Computed values

## MgInTiCl6 in Cc
HSE06 hybrid DFT results
calculated minimum direct band gap: 2.57 eV

## sodium trihydrogen selenite in P21/c, structure from r2SCAN relaxation
DD-r2SCANH with spin-orbit coupling results
calculated minimum direct band gap: 7.90 eV
measured: optical gap = 4.9 eV (single crystal, 298 K, approximate value, optical absorption edge)

## BaAu2GeTe2S2 in C2
r2SCAN+rVV10 results
calculated minimum direct band gap: 0.91 eV
calculated electronic band gap Eg with SOC included: 0.87 eV

## K2NiO2 in I4/mmm
HSE06 hybrid DFT results
calculated minimum direct band gap: 4.10 eV

## KCuMgS2 in P2/c
HSE06 hybrid DFT results
calculated minimum direct band gap: 3.71 eV
calculated electronic band gap Eg with SOC included: 3.63 eV

## Ho2Zn(SO4)2(TeO3)2 in P-1
HSE06 hybrid DFT results
remark: 4f levels left out
calculated minimum direct band gap: 5.96 eV
calculated electronic band gap Eg with SOC included: 5.79 eV
calculated minimum direct band gap with spin-orbit coupling: 5.91 eV

## LaBi3Mn4O12 in Pm
r2SCAN+U results
calculated minimum direct band gap: 0.36 eV
calculated electronic band gap Eg with SOC included: 0.28 eV

## KAgYBr6 in C2
HSE06 hybrid DFT results
calculated minimum direct band gap: 1.28 eV

## Ti3V5O16 in Cm
HSE06 hybrid DFT results
calculated minimum direct band gap: 2.27 eV

## C12H12N2O2 in P21/c
HSE06 hybrid DFT results
calculated minimum direct band gap: 4.79 eV
calculated electronic band gap Eg with SOC included: 4.72 eV

## cubic lanthanum trihydride
HSE06 hybrid DFT results
calculated minimum direct band gap: 0.43 eV
calculated electronic band gap Eg with SOC included: 0.21 eV
calculated minimum direct band gap with spin-orbit coupling: 0.40 eV
measured: optical gap = 1.87 eV

## Cs2CuTaSe4 in Fddd
HSE06 hybrid DFT results
calculated minimum direct band gap: 3.21 eV